Calculated properties

According to r2SCAN, TaTiSi (space group Cmcm) has a cell volume of 189.3 Å³ and a number of atoms in the cell of 12. At the r2SCAN level, triclinic ordered Zr0.5Ti0.5NbO3N (space group No. 2) shows a cell volume (24 atoms) of 260.6 Å³. At the r2SCAN level, tetragonal Ni2Au3Al3 (space group No. 99) shows a cell volume (Z = 1) of 116.3 Å³ and a volume per atom of 14.53 Å³. According to r2SCAN, tetragonal Sc5Si4N5 (space group No. 123) has a cell volume (Z = 1) of 176.3 Å³. According to BEEF-vdW, W2GeSi3 (space group P4mm) has a cell volume (6 atoms) of 84.37 Å³ and a volume per atom of 14.06 Å³. According to r2SCAN, tetragonal USi2 (uranium disilicide) (space group No. 141) has a cell volume (Z = 4) of 210.4 Å³. According to r2SCAN, Sc4MoWO12 (space group Amm2) has a cell volume of 441.1 Å³ and a number of formula units Z of 2. According to r2SCAN+rVV10, trigonal YBiAsI3 (space group No. 143) has a cell volume of 990.5 Å³ and a number of formula units Z of 4. According to PBEsol, tetragonal Rh8Li3ZnGe4 (space group No. 139) has a cell volume of 413.7 Å³ and a number of atoms in the cell of 32. At the GFN1-xTB (tight binding) level, trigonal NbSi3C2Ge2 (space group No. 156) shows a cell volume (Z = 1) of 122.5 Å³. At the r2SCAN level, hexagonal Ga4GeC4 (space group No. 186) shows a cell volume (18 atoms) of 221.4 Å³. At the rVV10 level, monoclinic C6Cl4S4 (space group No. 14) shows a cell volume of 546.2 Å³, a number of atoms in the cell of 28 and a volume per atom of 19.51 Å³. According to HSE06, cubic Gd3YO6 (space group No. 206) has a cell volume (Z = 8) of 1242 Å³ and a volume per atom of 15.52 Å³. According to PBEsol, rhombohedral NiPbO3 (space group No. 148) has a cell volume (hexagonal axes) of 437.3 Å³, a number of formula units Z of 6 and a volume per atom of 14.58 Å³. At the r2SCAN+SOC level, Ba2CdAs2 (space group Cmc21) shows a cell volume (Z = 4) of 657.2 Å³. According to HSE06, alpha-cristobalite germanium(IV) oxide (space group No. 92) has a cell volume (Z = 4) of 187.6 Å³. According to PBEsol+SOC, tetragonal YMo2Si2C (space group No. 123) has a cell volume of 91.56 Å³ and a number of formula units Z of 1. According to r2SCAN, monoclinic TbPd3Ge4 (space group No. 12) has a cell volume of 574.4 Å³ and a number of formula units Z of 4. According to PET-MAD-S 1.6 (machine-learned potential), Au2Al (space group Cmmm) has a cell volume of 199.2 Å³ and a number of atoms in the cell of 12. At the Stillinger-Weber (force field) level, orthorhombic ordered Cd0.5Zn0.5S0.5Se0.5 (space group No. 25) shows a cell volume of 95.00 Å³, a number of atoms in the cell of 4 and a volume per atom of 23.75 Å³. At the r2SCAN+rVV10 level, triclinic C10H12FeN6O2PdS4 (space group No. 2) shows a cell volume (36 atoms) of 439.2 Å³ and a volume per atom of 12.20 Å³. According to PBEsol, tetragonal Ru3CoNiAl5 (space group No. 99) has a cell volume (Z = 1) of 125.7 Å³. At the r2SCAN level, hexagonal Gd2V2O2Se3 (space group No. 194) shows a cell volume of 329.4 Å³ and a number of formula units Z of 2. According to PET-MAD-S 1.6 (machine-learned potential), Sn2Zn3SeTe4 (space group Cm) has a cell volume (Z = 2) of 645.6 Å³. At the r2SCAN level, Mg3Au (space group P213) shows a cell volume (Z = 4) of 298.6 Å³ and a volume per atom of 18.66 Å³. According to PBEsol, BaAgIn6 (space group P4/mmm) has a cell volume of 215.6 Å³, a number of atoms in the cell of 8 and a volume per atom of 26.94 Å³. At the r2SCAN level, tetragonal NaMnSb (space group No. 129) shows a cell volume (Z = 2) of 158.4 Å³. According to PBEsol, rhombohedral RuZrNbN2 (space group No. 160) has a cell volume (hexagonal axes, 15 atoms) of 182.4 Å³ and a volume per atom of 12.16 Å³. At the r2SCAN+rVV10 level, monoclinic Rb3(OH)3·2H2O (space group No. 6) shows a cell volume of 182.1 Å³ and a number of atoms in the cell of 15. At the PBEsol+D3 level, anti-Ruddlesden–Popper Ba4As2O (space group I4/mmm) shows a cell volume (14 atoms) of 443.6 Å³. According to PBEsol, orthorhombic In4PAs2Sb (space group No. 25) has a cell volume of 231.8 Å³, a number of formula units Z of 1 and a volume per atom of 28.98 Å³. At the PBEsol level, trigonal IrNi3Co6Al2 (space group No. 156) shows a cell volume (Z = 1) of 134.2 Å³ and a volume per atom of 11.18 Å³.